InGaP<sub>2</sub> [P3m1, no. 156] by MACE-MPA-0 (machine-learned potential) => cell volume (4 atoms) 95.35 Å³, volume per atom 23.84 Å³
CsKF<sub>2</sub> [P4/mmm, no. 123] by DFT (r2SCAN) => cell volume 94.84 Å³, number of atoms in the cell 4, volume per atom 23.71 Å³